First-principles data

Calculations on Li2BaGa3 (space group Cmcm) with r²SCAN yield a formation energy of -0.41 eV per atom.